Formula & Space group & Theory & Result \\
\hline
YLiSi & P6_3/mmc & GGA-PBEsol & unit cell volume 228.1 Å³; number of atoms in the cell 12; volume per atom 19.01 Å³ \\
Ca3Mg2Al7 & C2/m & GGA-PBEsol & unit-cell volume (Z = 2) 506.4 Å³; volume per atom 21.10 Å³ \\
Cr3Si-type PtNb3 & - & GGA-PBEsol & volume of the conventional unit cell 134.8 Å³; number of formula units Z 2 \\
In3TeSeS2 & P-1 & PET-OMat-S (machine-learned potential) & conventional cell volume (14 atoms) 365.8 Å³; volume per atom 26.13 Å³ \\
InPd & Pm-3m & r2SCAN meta-GGA & unit cell volume (2 atoms) 35.08 Å³ \\
barium antimonate & C2/m & GGA-PBEsol & volume of the conventional unit cell 290.8 Å³; number of atoms in the cell 18 \\
TaVC2 & R-3m & SevenNet-0 (machine-learned potential) & unit cell volume (hexagonal axes) 244.6 Å³; number of atoms in the cell 24 \\
TaTiN & Pmn2_1 & r2SCAN meta-GGA & unit cell volume (Z = 2) 76.26 Å³ \\
ScNaSi2O6 & C2/c & r2SCAN meta-GGA & unit cell volume 456.0 Å³; number of formula units Z 4 \\
WMo4 & R-3m & r2SCAN meta-GGA & volume of the unit cell (hexagonal axes) 235.3 Å³; number of formula units Z 3 \\
K6Cu3MnTa2Se4S8 & Fddd & r²SCANh & unit-cell volume (192 atoms) 5157 Å³; volume per atom 26.86 Å³ \\
Zr4TiN5 & R-3m & GGA-PBEsol & cell volume (hexagonal axes) 338.9 Å³; number of formula units Z 3; volume per atom 11.30 Å³ \\